EAM (force field) run on AlAuPt₂ (P4/mmm, No. 123) (remark: doubtful: it relaxed to a cell whose proportions differ from the given one's by over 8%) finished: unit-cell volume (Z = 1) = 62.30 Å³
r2SCAN meta-GGA run on Ga₄AlPAs₄ (R3m, No. 160) finished: unit-cell volume (hexagonal axes, 30 atoms) = 667.7 Å³
SevenNet-0 (machine-learned potential) run on Ba2IrNiO6 (Fm-3m) finished: unit cell volume = 547.0 Å³, number of atoms in the cell = 40
DFT (PBEsol) run on VZrHfN₃ (Imm2, No. 44) finished: unit-cell volume = 131.2 Å³, number of formula units Z = 2
r2SCAN+D3(BJ) run on CaInF6 (Fm-3m) finished: cell volume = 637.6 Å³, number of formula units Z = 4
GFN1-xTB (tight binding) run on SnSi₄C₅ (R3m, No. 160) finished: unit cell volume (hexagonal axes, 30 atoms) = 349.9 Å³, volume per atom = 11.66 Å³
r2SCAN meta-GGA run on Li₂Sr₂SSeF₂ (P4mm, No. 99) finished: volume of the unit cell (Z = 1) = 146.2 Å³
r2SCAN+rVV10 run on CuFeO₅As (C2/c, No. 15) finished: cell volume (32 atoms) = 362.6 Å³
PBE+U run on Dy2Gd2Ni13B4 (Cmmm) finished: unit cell volume = 567.4 Å³, number of formula units Z = 2
SevenNet-0 (machine-learned potential) run on spinel Rh₂MgO₄ (Fd-3m, No. 227) finished: volume of the unit cell (56 atoms) = 649.8 Å³
r2SCAN meta-GGA run on Ru₅Ti₄Si (P4/mmm, No. 123) finished: conventional cell volume (Z = 1) = 139.8 Å³, volume per atom = 13.98 Å³
r2SCAN meta-GGA run on Ga₅Zn₂Mg₅ (C2/m, No. 12) finished: volume of the unit cell (24 atoms) = 441.4 Å³, volume per atom = 18.39 Å³